In the lab, SrS (NaCl type, Fm-3m) at ambient pressure shows a zone-centre TO phonon of 194 cm⁻¹. PBEsol gives rock-salt SrS (space group Fm-3m) (at a pressure of 4 GPa) (remark: without LO-TO splitting) a highest-frequency Γ mode without LO–TO splitting of 212 cm⁻¹.
PBEsol predicts that Mg3NF3 (space group Pm-3m) (+1.2% (111) biaxial strain) (remark: without LO-TO splitting) has a highest-frequency Γ mode without LO–TO splitting of 570 cm⁻¹.
PET-OMAD-S (machine-learned potential) gives Pt5AlP (space group P4/mmm) (remark: without LO-TO splitting) a highest-frequency Γ mode without LO–TO splitting of 358 cm⁻¹.
r2SCAN+rVV10 gives NbO2(ClO2) (space group C2) (remark: without LO-TO splitting) a highest-frequency Γ mode without LO–TO splitting of 837 cm⁻¹.